1. monoclinic Tl5Br2Cl3 (C2/m, no. 12): r2SCAN+rVV10 shifted to the HSE06 gap absorption threshold for vertical transitions at α = 1 μm⁻¹ 2.96 eV, calculated onset–gap separation (E_onset − E_gap) 0.14 eV, absorption threshold for vertical transitions at α = 10 μm⁻¹ 3.69 eV, direct absorption coefficient at 589 nm 0.00 per μm, photovoltaic efficiency limit of a 0.5 μm film from direct optical transitions 4.7 %
2. NaLiPb2Br6 (R3): r2SCAN shifted to the HSE06 gap+SOC absorption threshold for vertical transitions at α = 1 μm⁻¹ 3.11 eV, calculated onset–gap separation (E_onset − E_gap) 0.05 eV, absorption threshold for vertical transitions at α = 10 μm⁻¹ 3.44 eV, direct absorption coefficient at 589 nm 0.00 per μm, photovoltaic efficiency limit of a 0.5 μm film from direct optical transitions 3.2 %
3. monoclinic La2CoGeO6 (P2_1/c, no. 14): r2SCAN+U shifted to the HSE06 gap absorption threshold for vertical transitions at α = 1 μm⁻¹ 4.90 eV, calculated onset–gap separation (E_onset − E_gap) 0.52 eV, absorption threshold for vertical transitions at α = 10 μm⁻¹ 5.74 eV, direct absorption coefficient at 589 nm 0.00 per μm, photovoltaic efficiency limit of a 0.5 μm film from direct optical transitions 0.0 %
4. orthorhombic C4H9O3ReS (P2_12_12_1, no. 19): r2SCAN+rVV10 shifted to the HSE06 gap absorption threshold for vertical transitions at α = 1 μm⁻¹ 3.61 eV, calculated onset–gap separation (E_onset − E_gap) 0.07 eV, absorption threshold for vertical transitions at α = 10 μm⁻¹ 3.67 eV, direct absorption coefficient at 589 nm 0.00 per μm, photovoltaic efficiency limit of a 0.5 μm film from direct optical transitions 0.8 %